Computed values

According to r²SCAN, SnMnCa [P4/nmm] (evaluated at temperature T = 300 K) has a κph of 4.4 W/m·K, a κ_lat without phonon-isotope scattering of 4.5 W/m·K, a phonon thermal conductivity for a grain size of 100 nm of 2.9 W/m·K, a lattice contribution to the thermal diffusivity of 2.8 mm²/s, a CV of 1.58 MJ/(m³ K) and an anharmonic linewidth/frequency (heat-capacity-weighted, %) of 0.91.
At the r2SCAN+rVV10 level, CuPt3O8 [R-3m] (at 300 K) (remark: metallic, and in good metals electrons carry most of the heat; the lattice part leaves out scattering by electrons, so may be too high) shows a κph of 42 W/m·K, a κ_lat without phonon-isotope scattering of 42 W/m·K, a phonon thermal conductivity for a grain size of 100 nm of 19 W/m·K, a lattice contribution to the thermal diffusivity of 16 mm²/s, a CV of 2.60 MJ/(m³ K) and an anharmonic linewidth/frequency (heat-capacity-weighted, %) of 0.60.
At the r²SCAN level, Al₅CuSe₈ [C2] (evaluated at temperature T = 600 K) shows a κph of 2.9 W/m·K, a κ_lat without phonon-isotope scattering of 2.9 W/m·K, a phonon thermal conductivity for a grain size of 100 nm of 1.8 W/m·K, a lattice contribution to the thermal diffusivity of 1.7 mm²/s, a CV of 1.69 MJ/(m³ K) and an anharmonic linewidth/frequency (heat-capacity-weighted, %) of 2.5.
At the r²SCAN level, Cu₂MgSnSe₄ (copper magnesium tin selenide) [P4̄2m] (evaluated at temperature T = 300 K) shows a κL along a of 5.4 W/m·K, a κL,b of 5.4 W/m·K and a c-axis lattice thermal conductivity of 4.7 W/m·K.
At the r²SCAN level, Y2ScN3 [P-3m1] (at 300 K) shows a κph of 12 W/m·K, a κ_lat without phonon-isotope scattering of 12 W/m·K, a phonon thermal conductivity for a grain size of 100 nm of 8.5 W/m·K, a lattice contribution to the thermal diffusivity of 4.7 mm²/s, a CV of 2.49 MJ/(m³ K) and an anharmonic linewidth/frequency (heat-capacity-weighted, %) of 2.1.
At the r2SCAN+U level, BiNiSbO6 [P42nm] (at 300 K) shows a κph of 15 W/m·K, a κ_lat without phonon-isotope scattering of 16 W/m·K, a phonon thermal conductivity for a grain size of 100 nm of 8.4 W/m·K, a lattice contribution to the thermal diffusivity of 5.8 mm²/s, a CV of 2.65 MJ/(m³ K) and an anharmonic linewidth/frequency (heat-capacity-weighted, %) of 1.0.
At the r2SCAN+rVV10 level, Sb₂AsSe₂ [C2/m] (evaluated at temperature T = 600 K) shows a κph of 0.92 W/m·K, a κ_lat without phonon-isotope scattering of 0.92 W/m·K, a phonon thermal conductivity for a grain size of 100 nm of 0.77 W/m·K, a lattice contribution to the thermal diffusivity of 0.60 mm²/s, a CV of 1.54 MJ/(m³ K) and an anharmonic linewidth/frequency (heat-capacity-weighted, %) of 7.9.
According to r2SCAN+U, Ni₂VO₇P [Cm] (evaluated at temperature T = 300 K) has a κph of 3.5 W/m·K, a κ_lat without phonon-isotope scattering of 3.6 W/m·K, a phonon thermal conductivity for a grain size of 100 nm of 2.7 W/m·K, a lattice contribution to the thermal diffusivity of 1.4 mm²/s, a CV of 2.61 MJ/(m³ K) and an anharmonic linewidth/frequency (heat-capacity-weighted, %) of 3.2.
At the r2SCAN+rVV10 level, ThTl₄Te₄ [C2/m] (evaluated at temperature T = 300 K) shows a κL along a of 0.36 W/m·K, a κL,b of 0.54 W/m·K and a c-axis lattice thermal conductivity of 0.39 W/m·K.
According to r²SCAN, Nd2HgO4 [C2/m] (at 300 K) has a κL along a of 6.5 W/m·K, a κL,b of 6.0 W/m·K and a c-axis lattice thermal conductivity of 6.5 W/m·K.
According to r²SCAN, ScAuO₂ [R3̄m] (evaluated at temperature T = 600 K) has a κL along a of 7.0 W/m·K, a κL,b of 7.0 W/m·K and a c-axis lattice thermal conductivity of 8.7 W/m·K.
At the r²SCAN level, MgSnN2 [Pna21] (at 600 K) shows a κph of 20 W/m·K, a κ_lat without phonon-isotope scattering of 21 W/m·K, a phonon thermal conductivity for a grain size of 100 nm of 8.7 W/m·K, a lattice contribution to the thermal diffusivity of 7.4 mm²/s, a CV of 2.72 MJ/(m³ K) and an anharmonic linewidth/frequency (heat-capacity-weighted, %) of 0.92.
According to r2SCAN+rVV10, Bi₈Te₉ [R3̄m] (evaluated at temperature T = 300 K) (remark: metallic, and in good metals electrons carry most of the heat; the lattice part leaves out scattering by electrons, so may be too high) has a κph of 1.4 W/m·K, a κ_lat without phonon-isotope scattering of 1.4 W/m·K, a phonon thermal conductivity for a grain size of 100 nm of 1.2 W/m·K, a lattice contribution to the thermal diffusivity of 1.2 mm²/s, a CV of 1.17 MJ/(m³ K) and an anharmonic linewidth/frequency (heat-capacity-weighted, %) of 1.9.
At the r2SCAN+U level, Co₂AsO₄Cl [P2₁/m] (evaluated at temperature T = 600 K) shows a κL along a of 2.3 W/m·K, a κL,b of 2.5 W/m·K and a c-axis lattice thermal conductivity of 1.5 W/m·K.
At the r²SCAN level, Rh2O3(III)-type indium oxide (evaluated at temperature T = 600 K) shows a κL along a of 5.2 W/m·K, a κL,b of 4.3 W/m·K and a c-axis lattice thermal conductivity of 4.6 W/m·K.
At the r2SCAN+rVV10 level, Rb₂S₂ (rubidium disulfide) [P6̄2m] (evaluated at temperature T = 300 K) shows a κph of 1.1 W/m·K, a κ_lat without phonon-isotope scattering of 1.1 W/m·K, a phonon thermal conductivity for a grain size of 100 nm of 0.90 W/m·K, a lattice contribution to the thermal diffusivity of 0.97 mm²/s, a CV of 1.16 MJ/(m³ K) and an anharmonic linewidth/frequency (heat-capacity-weighted, %) of 7.4.